Simulation summary

Formula	Symmetry	System	Method	Remark	Result
C8H7BrN4	Pca2_1	-	r2SCAN+rVV10	-	E_above_hull 332 meV per atom; cohesive energy 4.87 eV/atom; crystallographic density D_x 1.86 g/cm3
KSi2P3	C2/c	V_P center, site 8f at 0.15 0.32 0.82	DD-RSH-CAM	-	charge-state transition level (+/0) referenced to the VBM 0.84 eV; charge-state transition level (+/0) under the CBM 1.06 eV; charge-state transition level (0/-) referenced to the VBM 1.28 eV; charge-state transition level (0/-) under the CBM 0.62 eV
BiCdS2Br	C2/m	Bi on Cd's site, site 2c at 0 0 0.5, in the growth that favours it most	r2SCAN with HSE06 band edges	further charges may be stable	defect formation energy at mid-gap -0.20 eV
Mg2LaTaO6	R-3	+3% uniaxial strain along [11-20]	DFT (r2SCAN)	-	mean atomic volume 13.0 Å³/atom